DFT results

When the Sc-V-Al compound ScVAl4 in F-43m is calculated with r²SCAN, the density is 3.42 g/cm³, the E_compound − E_competing phases is 136 meV per atom, the E_coh is 4.14 eV per atom and the Fermi-level density of states is 0.37 per eV per atom.

We ran HSE on TlLa2Cl7 (thallium lanthanum chloride) in C2/m and found that its theoretical band gap is 4.7 eV.

When TiMoSi (titanium molybdenum silicide) in P-62m is calculated with r²SCAN, the formation energy is -0.6 eV per atom.

We ran r²SCAN on C15 YIr2 in Fd-3m and found that its density of states within about 0.2 eV of the Fermi energy is 0.562 states/eV per atom, its ħω_p (directional average) is 2.529 eV and its direction-averaged ρλ is 25.56 10⁻¹⁶ Ω m².

We ran r²SCAN+rVV10 on ZnBeGe2N4 in I-4 and found that its formation energy is -0.6 eV per atom.

We ran r²SCANh on Ca2CoMnO6 (calcium cobalt manganese oxide) in R-3 and found that its magnetic moment is 0.0 μB/atom.

When the Li-Ga compound LiGa3 in P63/mmc is calculated with r²SCAN, the magnetic moment is 0.0 μB/atom.

When TiO2 (titanium dioxide) in Pbcn (in the unit cell of GeO2) is calculated with rigid-ion Morse (force field), the Hill-averaged shear modulus GH is 158.2 GPa, the aggregate Young's modulus Y (VRH) is 413.3 GPa, the Voigt-Reuss-Hill Poisson ratio ν_VRH is 0.306, the longitudinal acoustic velocity (polycrystalline average) is 10.95 km/s, the speed of sound (shear waves, polycrystal) is 5.784 km/s and the elastic-constant Debye temperature TD is 913.7 K. In the lab, unstrained TiO2 (phase not stated) shows a Young's modulus of 283 GPa (298 K, isotropic average from single-crystal elastic constants). In the lab, unstrained TiO2 (rutile, P42/mnm) shows a shear modulus of 108.1 GPa, a Poisson's ratio of 0.278, a longitudinal speed of sound of 9.26 km/s (polycrystal, Hill average from single-crystal data), a transverse speed of sound of 5.14 km/s (polycrystal, Hill average from single-crystal data) and a Debye temperature of 781 K (from elastic constants, averaged acoustic velocities).

We ran r²SCAN+rVV10 on Rb2NaRhBr6 (rubidium sodium rhodium bromide) in P-3m1 and found that its theoretical band gap is 1.7 eV.

We ran isotropic Eliashberg theory in PBEsol on NbC (niobium carbide) in R-3m and found that its Tc (isotropic Migdal–Eliashberg) is 20.3 K. Experimentally, NbC (Fm-3m) has a superconducting temperature of 10 K (half of normal resistance lost).

We ran GGA-PBEsol on fcc vanadium dihydride and found that its density of states within about 0.2 eV of the Fermi energy is 0.453 states/eV per atom and its ⟨vF⟩ is 3.555 10⁵ m/s.

When FeF3 (iron(III) fluoride) in R32 is calculated with r²SCAN+U, the formation energy is -2.5 eV per atom. Measurements on FeF3 (trigonal, R-3c) find a formation enthalpy of -1042 kJ/mol, or -2.7 eV/atom.